Computed values

We ran r2SCAN+rVV10 on a film of P63/mmc Mg(0001) on P63/mmc Ho(0001) and found that its ideal work of separation (W_sep) is 1.88 J m⁻², its shortest interatomic distance across the interface is 3.16 Å and its CPD is 0.518 eV. We ran r2SCAN+rVV10 on a film of P42/mnm TaO2(100) on C2/c Y2MoO6(110) (remark: this method failed a lab check: work of separation) and found that its ideal work of separation (W_sep) is 1.49 J m⁻². We ran r2SCAN+rVV10 on P63/mmc Hf(10-10) on I222 Ag2BaSnS4(010) (remark: this method failed a lab check: work of separation) and found that its ideal work of separation (W_sep) is 2.76 J m⁻². When a film of I4122 CdAs2(100) on R-3 ZnPdF6(01-12) is calculated with r2SCAN+rVV10, the ideal work of separation (W_sep) is 1.29 J m⁻², the shortest interatomic distance across the interface is 1.87 Å and the interface dipole potential is -3.51 eV. When a film of P42/nmc HfO2(101) on Pnnm InS(101) is calculated with r2SCAN+rVV10, the ideal work of separation (W_sep) is 0.88 J m⁻², the shortest interatomic distance across the interface is 2.23 Å and the interface dipole potential is -0.34 eV. When Cu(001) on B-ended ZrB2(0001) (aluminium diboride structure) is calculated with r2SCAN+rVV10, the separation work is 4.22 J m⁻², the adhesion energy Wad (capped at twice the metal's surface energy) is 4.04 J m⁻², the wetting angle θ is 0 degrees and the interfacial separation is 1.78 Å. We ran r2SCAN+rVV10 on a film of Fm-3m Ni(111) on P-3m1 Pr2O3(0001) (remark: this method failed a lab check: work of separation) and found that its ideal work of separation (W_sep) is 1.42 J m⁻². When a film of P63/m Si3N4(11-20) on P63/mmc InGaO3(0001) is calculated with r2SCAN+rVV10, the ideal work of separation (W_sep) is 1.58 J m⁻², the shortest interatomic distance across the interface is 1.63 Å and the interface dipole potential is 1.37 eV. When a film of Im-3m Li(110) on P63mc MoN(11-20), lattice match 4 is calculated with r2SCAN+rVV10, the ideal work of separation (W_sep) is 2.47 J m⁻², the shortest interatomic distance across the interface is 1.94 Å and the CPD is -0.855 eV. When C2/m Ga4GeO8(001) on Fdd2 Ba3P4(110), fit 2 is calculated with r2SCAN+rVV10, the ideal work of separation (W_sep) is 1.02 J m⁻² and the shortest interatomic distance across the interface is 2.49 Å. When a film of Fm-3m Ir(110) on P42/nmc Nb4O5(100) is calculated with r2SCAN+rVV10, the ideal work of separation (W_sep) is 4.92 J m⁻², the shortest interatomic distance across the interface is 2.39 Å and the CPD is 0.75 eV. We ran r2SCAN+rVV10 on a film of C2/m TiO(201) on P63/mmc PdTe(10-10) and found that its ideal work of separation (W_sep) is 2.03 J m⁻², its shortest interatomic distance across the interface is 2.51 Å and its CPD is -2.01 eV.